{"compound": "Ta2Te", "space_group": "P4/nmm", "method": "PBEsol with the coupling to phonons", "Sommerfeld coefficient γ [mJ/(mol K²)]": 11.95}